DFT results

r2SCAN run on orthorhombic TiBaB₂O₆ (Pmn2₁) finished: total magnetic moment = 0.00 μB/formula unit
r2SCANh run on Ag2CdSiTe4 (I-42m) finished: total magnetic moment = 0.00 μB/formula unit
rev-vdW-DF2 run on triclinic MoLiOCl₂F₃ (P1̄) finished: total magnetic moment = 0.00 μB/formula unit
r2SCAN run on tetragonal PdFe₂ (I4/mmm) finished: total magnetic moment = 6.17 μB/formula unit
PBEsol run on tetragonal Zn₂FeCr (P4/mmm) (remark: not the ground state) finished: total magnetic moment = 5.06 μB/formula unit
HSEsol run on ZnBeTe2 (I-42d) finished: total magnetic moment = 0.00 μB/formula unit
r2SCAN run on trigonal NaSr₂SO₉SeH (P3₁21) finished: total magnetic moment = 0.00 μB/formula unit
MS2 run on cubic VTiLa₂O₆ (Fm3̄m) (remark: another spin order may be lower) finished: total magnetic moment = 2.44 μB/formula unit